First-principles data

PBEsol+DMFT run on D019 WCo3 (space group #194), -2% [0001] uniaxial strain finished: γ = 16.400 mJ/(mol K²)
r²SCAN, harmonic run on MgAuIn (space group F-43m) finished: first phonon band gap edge ratio from r2SCAN (upper/lower, 1 when there is no gap) = 1.49, zero-point energy (r2SCAN) = 24.1 meV/atom, vibrational entropy S_vib at 298 K (r2SCAN) = 121.2 J/(mol K)
r²SCAN run on VSi (space group #198) finished: E_hull = 104 meV/atom, cohesive energy (E_coh) = 5.12 eV atom⁻¹, total density of states (TDOS) at E_F = 0.42 per eV per atom, bare linear specific-heat coefficient γ_b = 2.00 mJ/(mol K²), density = 5.02 g/cm^3
r²SCAN run on Sc3ZrO6 (space group P21/m) finished: entropy of lattice vibrations at 50 K = 4 J/(mol K), entropy of lattice vibrations at 100 K = 27 J/(mol K), entropy of lattice vibrations at 200 K = 97 J/(mol K), entropy of lattice vibrations at 298 K = 165 J/(mol K), entropy of lattice vibrations at 600 K = 315 J/(mol K), entropy of lattice vibrations at 1000 K = 437 J/(mol K)